First-principles data

DFT-HSE06 gives Y4GeSiC in Cmcm, orthorhombic a calculated electronic band gap of 0.0 eV.

r2SCAN+rVV10 gives CuAlIBr3 in P1 a minimum Al–Br interatomic distance of 2.32 Å, a minimum Cu–Br interatomic distance of 2.46 Å and a minimum Al–I interatomic distance of 2.54 Å.

r2SCAN+rVV10, for the best-conducting or the mean polarisation predicts that Co4Ni3 in R3, rhombohedral (remark: above a zero of ε1 at 6.44 eV that is too damped to count) has a first plasmon energy Ep (best-conducting or mean polarisation) of 12.09 eV.

r2SCAN+rVV10 with HSE06 band edges gives tetragonal SnO2(110) on top of orthorhombic BaZnOS(110) a VBO (SnO2 − BaZnOS) of -2.49 eV and a CBO (SnO2 − BaZnOS) of -3.02 eV.

r2SCAN + spin-orbit coupling gives half-Heusler TbNiSb in F-43m, cubic (remark: The undoped crystal's own electrons and holes change the coefficient by 10 μV/K or more up to 10¹⁹ per cm³ at 600 K and up to 10²⁰ at 900 K, and the second set's often at heavier doping and lower temperature too. Those values hang on the gap, and on giving electrons and holes the same relaxation time. In the DFT code and without spin-orbit coupling, HSE06 gives these bands a gap of 0.47 eV) a relaxation-time-normalized electrical conductivity of the undoped crystal at 300 K of 0.0015 ×10¹⁸ per Ω m s, a relaxation-time-normalized electrical conductivity of the undoped crystal at 600 K of 0.24 ×10¹⁸ per Ω m s and a relaxation-time-normalized electrical conductivity of the undoped crystal at 900 K of 1.6 ×10¹⁸ per Ω m s.

PET-OMAD-S (machine-learned potential) gives CsRbBi3 in Fmmm, orthorhombic a volume of 45 Å³ per atom.

r2SCAN+rVV10 with HSE06 band edges predicts that the point defect Te_i in rock-salt PbTe (in the growth that favours it most) (remark: further charges may be stable) has a defect formation energy at the valence band maximum (q = 0) of 2.23 eV and a defect formation energy at the valence band maximum (q = -2) of 4.69 eV.

DFT-r2SCAN predicts that Ra2MgB6O12 in R-3 has an average QTAIM atomic volume of Ra of 26.9 Å3, an average QTAIM atomic volume of Mg of 4.9 Å3, an average QTAIM atomic volume of B of 1.6 Å3 and an average QTAIM atomic volume of O of 15.2 Å3.

r2SCAN+U shifted to the HSE06 gap predicts that NiMnF6 in R-3, rhombohedral has a threshold energy for direct absorption of 1 per micrometer of 4.35 eV, a calculated absorption threshold measured from the band-gap energy of 0.68 eV, a threshold energy for direct absorption of 10 per micrometer of 4.45 eV, an absorption coefficient at 589 nm from direct transitions of 0.00 per μm and a photovoltaic efficiency limit of a 0.5 μm film from direct optical transitions of 0.0 %.

DFT-r2SCAN gives BaPd4P2 in Cmmm an elastic stiffness constant C44 of 37.0 GPa, an elastic stiffness constant C55 of 7.7 GPa and an elastic stiffness constant C66 of 33.8 GPa.

r2SCAN + spin-orbit coupling predicts that holes in K2Se3 in Cmc21 (remark: The undoped crystal's own electrons and holes change the coefficient by 10 μV/K or more up to 10¹⁹ per cm³ at 900 K, and the second set's often at heavier doping and lower temperature too. Those values, of which some even have their sign reversed, hang on the gap, and on giving electrons and holes the same relaxation time. r2SCAN usually makes a gap too narrow. HSE06 gives these bands a gap of 1.49 eV) has a largest ratio of power factor to scattering time at 300 K of 10 ×10¹⁰ W/(m K² s), a largest ratio of power factor to scattering time at 600 K of 15 ×10¹⁰ W/(m K² s) and a largest ratio of power factor to scattering time at 900 K of 17 ×10¹⁰ W/(m K² s).

r2SCAN+rVV10 gives K2SrSnCl6 in R3, rhombohedral a mean energy of the filled chlorine 3p states measured from the valence band edge of -2.23 eV.